At the r2SCAN+U+rVV10 level, WOI$_3$ in P4$_2$/mnm shows a 50 K vibrational entropy of 37.5 J/(mol K), a 100 K vibrational entropy of 86.0 J/(mol K), a 200 K vibrational entropy of 153.0 J/(mol K), a 298 K vibrational entropy of 197.0 J/(mol K), a 600 K vibrational entropy of 280.0 J/(mol K) and a 1000 K vibrational entropy of 343.0 J/(mol K).
According to r2SCAN, Ag2PdP2O7 in C2/c has a C$_v$(50 K) of 62 J/(mol K), a C$_v$(100 K) of 109 J/(mol K), a C$_v$(200 K) of 170 J/(mol K), a C$_v$(298 K) of 209 J/(mol K), a C$_v$(600 K) of 264 J/(mol K) and a C$_v$(1000 K) of 284 J/(mol K).
At the r2SCAN+rVV10 level, lanthanum bismuth nitride (La$_2$BiN) in P4/nmm shows an E$_{hull}$ of 0.0 meV/atom, an atomisation energy per atom of 5.47 eV per atom, a density of states at the Fermi level of 0.06 per eV per atom, a bare linear specific-heat coefficient γ$_b$ of 0.60 mJ/(mol K²), a density of 7.57 g cm⁻³ and a formation energy E$_f$ calculated with spin–orbit coupling (SOC) of -1.514 eV per atom.
At the r2SCAN level, the Sc-Mg-Rh-Ir compound Sc$_4$MgRhIr$_2$ in R-3m shows an E$_{hull}$ of 0.0 meV/atom, an atomisation energy per atom of 5.58 eV per atom, a density of states at the Fermi level of 0.31 per eV per atom, a bare linear specific-heat coefficient γ$_b$ of 5.84 mJ/(mol K²), a density of 8.22 g cm⁻³ and a formation energy E$_f$ calculated with spin–orbit coupling (SOC) of -0.887 eV per atom.
At the r2SCAN level, the Mg-Ir-Sn compound Mg$_2$Ir$_3$Sn in Cmmm shows an E$_{hull}$ of 35 meV/atom, an atomisation energy per atom of 5.07 eV per atom, a density of states at the Fermi level of 0.20 per eV per atom, a bare linear specific-heat coefficient γ$_b$ of 2.76 mJ/(mol K²), a density of 13.37 g cm⁻³ and a formation energy E$_f$ calculated with spin–orbit coupling (SOC) of -0.363 eV per atom.
At the PBEsol+DMFT level, cobalt palladium phosphide (CoPdP) in P4/nmm shows an electronic heat capacity coefficient of 1.758 mJ/(mol K²).
At the r2SCAN level, the Ti-Ni-Ag compound TiNiAg in I4mm shows an E$_{hull}$ of 115 meV/atom, an atomisation energy per atom of 4.22 eV per atom, a density of states at the Fermi level of 0.39 per eV per atom, a bare linear specific-heat coefficient γ$_b$ of 2.73 mJ/(mol K²) and a density of 8.19 g cm⁻³.
At the PBEsol+DMFT level, the Pt-Co compound PtCo$_3$ in Pm-3m (biaxial ε$_∥$ = -2.4%, (110) plane) shows an electronic heat capacity coefficient of 51.64 mJ/(mol K²).